DFT results

According to r2SCAN, Au$_4$Ge (space group Cmmm) has an energy above hull (E$_{hull}$) of 93 meV/atom, an atomization energy per atom of 3.42 eV/atom, a D(E$_F$) of 0.34 per eV per atom, a γ$_{bare}$ of 3.95 mJ/(mol K²), a D$_{calc}$ of 15.4 g/cm3 and a formation energy with SOC of 0.097 eV/atom.

According to r2SCAN, AuPtCa$_2$ (space group P2$_1$/m) has an energy above hull (E$_{hull}$) of 0.0 meV/atom, an atomization energy per atom of 4.25 eV/atom, a D(E$_F$) of 0.34 per eV per atom, a γ$_{bare}$ of 3.16 mJ/(mol K²), a D$_{calc}$ of 8.21 g/cm3 and a formation energy with SOC of -0.901 eV/atom.

At the PBEsol+DMFT level, AuPt$_5$V$_4$ (space group P4/mmm) shows a Sommerfeld parameter γ of 22.66 mJ/(mol K²).

According to r2SCAN, K2Mg(SeO3)2 (space group R-3m) has a C$_V$ at 50 K of 52 J/(mol K), a C$_V$ at 100 K of 117 J/(mol K), a C$_V$ at 200 K of 184 J/(mol K), a C$_V$ at 298 K of 217 J/(mol K), a C$_V$ at 600 K of 255 J/(mol K) and a C$_V$ at 1000 K of 267 J/(mol K).

According to r2SCAN, CuPt$_4$Ni$_3$ (space group Pmma) has an energy above hull (E$_{hull}$) of 33 meV/atom, an atomization energy per atom of 5.18 eV/atom, a D(E$_F$) of 0.89 per eV per atom, a γ$_{bare}$ of 16.80 mJ/(mol K²), a D$_{calc}$ of 16.01 g/cm3 and a formation energy with SOC of -0.102 eV/atom.

According to r2SCAN, strontium acetylide-II (SrC2) (space group C2/c) has a vib. entropy (50 K) of 8.1 J/(mol K), a vib. entropy (100 K) of 26.1 J/(mol K), a vib. entropy (200 K) of 59.4 J/(mol K), a vib. entropy (298 K) of 82.8 J/(mol K), a vib. entropy (600 K) of 127.8 J/(mol K) and a vib. entropy (1000 K) of 163.2 J/(mol K).

At the PBEsol+DMFT level, ordered Hf$_{5.5}$Zr$_{0.5}$FeNi (space group Amm2) shows a Sommerfeld parameter γ of 23.184 mJ/(mol K²).

According to r2SCAN, Zr$_3$O (space group R-3c) has a vib. entropy (50 K) of 6.8 J/(mol K), a vib. entropy (100 K) of 30.0 J/(mol K), a vib. entropy (200 K) of 74.8 J/(mol K), a vib. entropy (298 K) of 108.0 J/(mol K), a vib. entropy (600 K) of 173.6 J/(mol K) and a vib. entropy (1000 K) of 223.6 J/(mol K).